Simulation summary

When LaRh₂B₂N in I4/mmm, #139 is calculated with PBEsol+DMFT, the Sommerfeld parameter γ is 2.430 mJ/(mol K²).